Calculated properties

At the DFT (LDA) level, FeNbO4 (Cmmm) (remark: not the ground state) shows a total magnetic moment of 4.71 μB/formula unit.